Simulation summary

Crystal	Symmetry	Theory	Remark	Result
CrTa3(PO4)6	R3	r2SCAN+U	-	elastic constant C15 -1.0 GPa
V6AlSn	Pm-3	r2SCAN meta-GGA	-	elastic constant C11 226 GPa; elastic constant C12 68.1 GPa; elastic constant C44 60.3 GPa
Co3Sb4O6F6	R3	r2SCAN+U and HSE06	-	elastic constant C11 107 GPa; elastic constant C12 46.5 GPa; elastic constant C13 55.3 GPa; elastic constant C33 117 GPa; elastic constant C44 25.0 GPa; elastic constant C14 -3.4 GPa
InSbSe4	P2/m	r2SCAN+rVV10	-	elastic constant C44 35.3 GPa; elastic constant C55 8.4 GPa; elastic constant C66 9.8 GPa; elastic constant C15 -0.2 GPa; elastic constant C25 2.5 GPa; elastic constant C35 -2.0 GPa
CaSnN2	I-42d	r2SCAN meta-GGA	elastically unstable	elastic constant C11 242 GPa; elastic constant C12 68.5 GPa; elastic constant C13 84.2 GPa; elastic constant C33 71.4 GPa; elastic constant C44 63.6 GPa; elastic constant C66 -3.9 GPa
Ag2ScAlSe4	Pmn21	r2SCAN+rVV10	-	elastic constant C11 65.1 GPa; elastic constant C12 40.5 GPa; elastic constant C13 35.0 GPa; elastic constant C22 62.5 GPa; elastic constant C23 40.2 GPa; elastic constant C33 65.7 GPa
eta-carbide W6Ni6C	-	r2SCAN meta-GGA	-	elastic constant C11 533 GPa; elastic constant C12 205 GPa; elastic constant C44 141 GPa
PtSi3As2	P1	r2SCAN meta-GGA	-	elastic constant C45 -7.7 GPa; elastic constant C46 -20.5 GPa; elastic constant C56 5.2 GPa
La4Ga2N	C2/m	r2SCAN meta-GGA	-	elastic constant C44 31.1 GPa; elastic constant C55 36.8 GPa; elastic constant C66 31.0 GPa; elastic constant C15 3.7 GPa; elastic constant C25 -0.8 GPa; elastic constant C35 5.4 GPa
ordered AgGa0.5Al0.5O2	I-4	r2SCAN meta-GGA	-	elastic constant C11 157 GPa; elastic constant C12 121 GPa; elastic constant C13 106 GPa; elastic constant C33 125 GPa; elastic constant C44 18.3 GPa; elastic constant C66 39.8 GPa
MnFe6Al3	P2_1/m	r2SCAN meta-GGA	-	elastic constant C11 249 GPa; elastic constant C12 29.2 GPa; elastic constant C13 88.9 GPa; elastic constant C22 280 GPa; elastic constant C23 127 GPa; elastic constant C33 173 GPa
BiMnO(AsO4)	P-1	r2SCAN+U	-	elastic constant C44 38.3 GPa; elastic constant C55 35.6 GPa; elastic constant C66 33.8 GPa; elastic constant C14 3.9 GPa; elastic constant C15 9.1 GPa; elastic constant C16 -5.1 GPa
Y2Mg3In3	Pmmm	r2SCAN meta-GGA	-	elastic constant C44 47.3 GPa; elastic constant C55 52.5 GPa; elastic constant C66 45.6 GPa
MgV4O10	P-1	r2SCAN+U	-	elastic constant C44 25.2 GPa; elastic constant C55 39.8 GPa; elastic constant C66 30.2 GPa; elastic constant C14 11.4 GPa; elastic constant C15 -0.6 GPa; elastic constant C16 3.1 GPa
YSc2AlS6	R3	r2SCAN meta-GGA	-	elastic constant C11 137 GPa; elastic constant C12 69.4 GPa; elastic constant C13 61.4 GPa; elastic constant C33 132 GPa; elastic constant C44 43.8 GPa; elastic constant C14 -3.3 GPa
Ca2SnSe4	Cmmm	r2SCAN+rVV10	-	elastic constant C44 20.7 GPa; elastic constant C55 34.5 GPa; elastic constant C66 19.5 GPa